First-principles data

According to r²SCAN, barium vanadium fluoride (BaV2F6) (P63/mcm, hexagonal) has a magnetic moment of 0.00 μB per formula unit.
According to r2SCAN+rVV10, yttrium aluminum antimonide (Y3AlSb4) (Amm2, orthorhombic) has a magnetic moment of 0.00 μB per formula unit.